Crystal, Space group, Method, Formation energy [eV per atom], measured
cubic tin telluride, -, r²SCAN, -0.3, formation enthalpy -60.67 kJ/mol
ordered Mg₀.₂₅Cd₀.₂₅Hg₀.₅Se, I4̄2m, PBEsol, -0.5, -
Ta12Os3Ru, I4/mmm, optB86b-vdW, -0.3, -
Sc₃Cu₄Sn₂, P6̄2m, r²SCAN, -0.4, -
Sc₂Re₂BC₂, P1, HSE06, -0.5, -
Li₂NiAl, F4̄3m, r²SCAN, -0.2, -
zinc-blende HgSe, F-43m, r2SCAN+rVV10, -0.2, formation enthalpy -58.6 kJ/mol (sphalerite)
Pd₁₂Au₆Sb, R3̄, r²SCAN, -0.2, -
YAg₃Se₃, R3̄, r²SCAN, -0.9, -
Ba3Zn6Si4TeO20, C2/m, r²SCAN, -2.5, -
Sr6RhAu, C2/m, r2SCAN+rVV10, -0.3, -
BaInO₃, Pm3̄m, LDA, -2.1, -